Calculated properties

Q: What does DFT-r2SCAN give for Ga1 In1 O6 Pr2 [R3̄]?
A: The unit cell volume (hexagonal axes, 30 atoms) is 382.5 Å³.

Q: What does MACE-MPA-0+D3(BJ) (machine-learned potential) give for Ga4 S1 Sb2 Sn1 [Fmm2]?
A: The cell volume is 2567 Å³ and the number of formula units Z is 12.

Q: What does r2SCAN+U give for YVO3 [Pnma]?
A: The cell volume V (Z = 4) is 224.4 Å³.

Task: estimate the MACE-MPA-0 (machine-learned potential) result for NbVC [P4/nmm].
Answer: volume of the unit cell (6 atoms) 73.88 Å³

Q: What does SCAN+rVV10 give for Mg1 Se4 Zn3 [P4̄m2]?
A: The unit-cell volume is 185.8 Å³, the number of formula units Z is 1 and the volume per atom is 23.23 Å³.

Q: What does MACE-MPA-0 (machine-learned potential) give for MnCo [Cmcm]?
A: The cell volume is 172.8 Å³ and the number of atoms in the cell is 16.

Q: What does DFT-r2SCAN give for Al1 Cu2 S1 Se3 Tl1 [P1]?
A: The conventional cell volume (Z = 1) is 181.7 Å³ and the volume per atom is 22.71 Å³.

Q: What does PET-OMAD-S (machine-learned potential) give for Cu2 Sn1 Te3 [Imm2]?
A: The unit cell volume is 337.7 Å³ and the number of atoms in the cell is 12.